[AFQMC on the volume (with the RPA's size correction)] cubic NaRa4B3N6 [Im-3m]: AFQMC equilibrium volume = 18.92 Å³ per atom, auxiliary-field quantum Monte Carlo correction to the volume = -0.7 %, bulk modulus from auxiliary-field quantum Monte Carlo = 62 GPa